CsFeMoO5 (Pna21, orthorhombic) / r²SCAN / unit-cell volume (Z = 8) 1114 Å³
SnSSe (P3m1, trigonal) / PBE+D3(BJ) / unit-cell volume 287.0 Å³ / number of atoms in the cell 12
foordite (SnNb2O6) / r²SCANh / unit-cell volume (Z = 4) 465.1 Å³ / volume per atom 12.92 Å³
Li6YLuBi4 (C2/m, monoclinic) / PET-OMAD-S (machine-learned potential) / unit-cell volume 525.3 Å³ / number of formula units Z 2
C18H28CoF6O6 (P-1, triclinic) / r²SCAN+rVV10 / unit-cell volume 521.6 Å³ / number of atoms in the cell 59
AuLi (P63/mmc, hexagonal) / WC / unit-cell volume 72.60 Å³ / number of atoms in the cell 4
spinel Sc2ZnO4 / MACE-MPA-0 (machine-learned potential) / unit-cell volume 685.9 Å³ / number of atoms in the cell 56
CaZn2Sb2 (P-3m1, trigonal) / r²SCAN / unit-cell volume (5 atoms) 127.3 Å³
Zn2HgSSe2 (I-4m2, tetragonal) / PBEsol / unit-cell volume 279.4 Å³ / number of formula units Z 2
AlIn2BN4 (Cm, monoclinic) / optB88-vdW / unit-cell volume 187.7 Å³ / number of atoms in the cell 16
In6P2As3Sb (P3m1, trigonal) / GFN1-xTB (tight binding) / unit-cell volume (12 atoms) 341.3 Å³
KEr2CuSe4 (Cmcm, orthorhombic) / r²SCAN / unit-cell volume 799.7 Å³ / number of formula units Z 4 / volume per atom 24.99 Å³
Cd6Hg2Se5Te3 (P3m1, trigonal) / HSE06 / unit-cell volume (16 atoms) 502.3 Å³
InSb3Al4N8 (R3m) / PET-OMat-S (machine-learned potential) / unit-cell volume (hexagonal axes) 706.8 Å³ / number of formula units Z 3 / volume per atom 14.72 Å³
Cs2PbPBr (Cmmm) / LDA / unit-cell volume 381.5 Å³ / number of formula units Z 2 / volume per atom 38.15 Å³
MgNi3C (Pm-3m) / rev-vdW-DF2 / unit-cell volume 54.95 Å³ / number of formula units Z 1